Simulation summary

We ran DFT-PBEsol on ScTiV₂ (No. 225) and found that its unit-cell volume (16 atoms) is 267.5 Å³ and its volume per atom is 16.72 Å³.
When NaAuHPS4 (P1) is calculated with DFT-PBEsol, the unit-cell volume (8 atoms) is 181.7 Å³ and the volume per atom is 22.72 Å³.
We ran DFT (r2SCAN) on SrCaAu2Ga2 (P-3m1) and found that its unit-cell volume is 139.0 Å³ and its number of formula units Z is 1.
When Mn₄CuS₈ (No. 216) is calculated with DFT (r2SCAN) (remark: not the ground state), the unit-cell volume (52 atoms) is 930.6 Å³ and the volume per atom is 17.90 Å³.
We ran rev-vdW-DF2 on GeBiSbS₄ (No. 160) and found that its unit-cell volume (hexagonal axes, 21 atoms) is 500.0 Å³.
We ran hybrid DFT (HSE06) on sodium monouranate (Na₂UO₄) (No. 65) and found that its unit-cell volume is 229.5 Å³ and its number of atoms in the cell is 14.
When Ni₄GeSi₃ (No. 11) is calculated with revTPSS, the unit-cell volume is 192.5 Å³ and the number of atoms in the cell is 16.
When Ca6RuO7(OH) (I4mm) is calculated with DFT (r2SCAN), the unit-cell volume (Z = 2) is 421.8 Å³.